Within r2SCAN, Pt3Cu3Al2 (Pmmm) is found to have an incompressibility of 199 GPa.
Within PET-OMAD-S (machine-learned potential), the Mg-Zr-Ru compound MgZrRu4 (F-43m, #216) is found to have a lowest q = 0 optical phonon frequency ν_opt (minus sign if imaginary) of -66.27 cm-1.
the yttrium scandium germanide YSc2Ge (Cmcm, #63) was studied in r2SCAN, where its mean atomic volume equals 23.7 Å^3/atom.
Within HSE06, the copper gallium chloride Cu2GaCl6 (P-1, #2) is found to have a size of the largest magnetic moment inside any copper atomic sphere of 0.45 μ_B.
Within SCAN+rVV10, Lu4S5O3 (Cm) (remark: doubtful: it includes the strain energy of another functional's geometry) is found to have a LuO2–LuS2 mixing energy (C2/m endmembers as reference) of 81.45 meV per atom.
Y2ZrCo2 (Immm) was studied in r2SCAN, where its principal component of the electric field gradient at the cobalt site equals -3.06 ×10²¹ V/m², its ηQ(Co) equals 0.38, its abs(CQ) for Co equals 31.0 MHz and its highest-frequency Co NQR line equals 6.55 MHz.
Within HSE06+D3(BJ), the niobium cadmium chloride Nb2CdCl6 (C2/m, #12) is found to have a calculated bandgap of 0.00 eV.
a-W65Si29Al6 was studied in r2SCAN (remark: a learned potential made the glass; some cells are partly ordered), where its mass density equals 14.1 g/cc.
Within r2SCAN shifted to the HSE06 gap with spin–orbit coupling, the lead lanthanum iodide PbLa2I2 (P-3m1, #164) is found to have a refractive index at 589 nm (E ⊥ c) of 2.38 and a nc(589 nm) of 3.19.
Within r2SCAN, CuPtAsS2 (Cmc2_1, #36) is found to have an incompressibility of 119 GPa.
the Hf-Cr-Pt compound HfCrPt4 (Pmmm, #47) was studied in WC (remark: not the ground state), where its calculated bandgap equals 0.00 eV.
Within r2SCAN+rVV10, ordered SrSe0.25S0.75 (C2/m, #12) is found to have a heat of formation of -2.46 eV/atom.